Computed values

Co$_2$FeAl in Fm-3m, No. 225, (110) surface plane by r2SCAN (remark: on (110), next to Co and Fe) => E$_{ads}$(dissociated NH$_3$, adjacent fragments, r2SCAN) -1.24 eV
Pt$_5$Cu in Cmmm, No. 65 by PBEsol (remark: without LO-TO splitting) => highest-frequency Γ mode without LO–TO splitting 203 cm⁻¹
HgBeTe2 in I-42d, tetragonal by r2SCAN+rVV10 => volume per atom 27.8 A^3/atom
CN$_3$SO$_2$F$_3$ in P2$_1$/c, No. 14 by r2SCAN+rVV10 => computed E$_{gap}$ 5.07 eV
Hf$_2$FePdSb$_2$ in I-42d, No. 122 by r2SCAN+SOC (remark: The undoped crystal's own electrons and holes change the coefficient by 10 μV/K or more up to 10¹⁹ per cm³ at 900 K, and the second set's often at heavier doping and lower temperature too. Those values hang on the gap, and on giving electrons and holes the same relaxation time. HSE06 gives these bands a gap of 1.20 eV) => intrinsic Seebeck coefficient at 600 K with DOS scattering -682 uV/K, intrinsic Seebeck coefficient at 900 K with DOS scattering -462 uV/K
YScZn in I4mm by r2SCAN => Y-4d N(E$_F$) per eV per Y atom 0.98, Sc-3d N(E$_F$) per eV per Sc atom 1.07, Zn-3d N(E$_F$) per eV per Zn atom 0.013
NaCaCoH$_6$ in F-43m, No. 216 by HSE06+BSE => refractive index at λ = 589 nm from the Bethe–Salpeter equation 1.984
Na2ZnGeS4 in I-4, tetragonal by r2SCAN shifted to the HSE06 gap => E$_{onset}$ (direct absorption, α = 1/μm) 3.74 eV, computed absorption onset energy minus bandgap 0.09 eV, E$_{onset}$ (direct absorption, α = 10/μm) 4.26 eV, optical absorption coefficient for vertical transitions at a wavelength of 589 nm 0.00 per μm, theoretical maximum power conversion efficiency of a 0.5 μm thick solar cell from direct absorption 0.5 %
C2/m Ni3Sn4(100) on Pna21 CdP2(100) by r2SCAN+rVV10 => shortest distance across the interface 2.11 Å
Cu$_2$PuCl$_6$ in P2$_1$/c, No. 14 by r2SCAN+U+rVV10 => energy above the convex hull 25 meV/atom, calculated density 4.50 g/cm^3, heat of formation with spin-orbit effects included -1.474 eV atom⁻¹
α-SrSiO$_3$ by MS0 (remark: doubtful: it includes the strain energy of another functional's geometry) => formation energy -3.19 eV atom⁻¹ [measured: formation enthalpy -390.09 kcal/mol (298 K)]
NiS(11-20) [R3m]/Cu(111) [Fm-3m] junction, fit 4 by r2SCAN+rVV10 => work of separation per unit area 2.03 J m⁻², shortest distance across the interface 2.23 Å, work function difference (NiS minus Cu) 0.718 eV